DFT results

Q: What does DFT-PBEsol give for monoclinic MgHgZn2TeSe3 [Cc]?
A: The cell volume V is 839.1 Å³ and the number of atoms in the cell is 32.

Q: What does DFT-PBEsol give for Ga2PSb [P3m1]?
A: The volume of the unit cell (4 atoms) is 96.56 Å³ and the volume per atom is 24.14 Å³.

Q: What does DFT-r2SCAN give for orthorhombic CsCuTiSe3 [Cmcm]?
A: The volume of the unit cell is 609.6 Å³ and the number of atoms in the cell is 24.

Q: What does DFT-PBEsol give for cubic Sn3GeTe4 [Pm-3m]?
A: The unit cell volume is 236.2 Å³, the number of atoms in the cell is 8 and the volume per atom is 29.53 Å³.